formula; space group; case; theory; vacuum work function [eV]
Hf3Ni4Sb4(100) slab; I-42m; terminated by 2 Ni over Hf3Sb4; DFT (r2SCAN); 3.85